Crystal, Symmetry, Functional, Remark, Magnetic moment per formula unit [μB]
cubic Mn4NbTi, "F-43m, No. 216", LDA+SOC, another spin order may be lower, 2.01
tetragonal BiY4CaSe4, "I4/m, No. 87", r2SCAN+rVV10, -, 0.00
monoclinic Zn3MgLiP3, "Cm, No. 8", r2SCAN+rVV10, -, 0.00
D019 Al3La, -, GGA-PBEsol, -, 0.00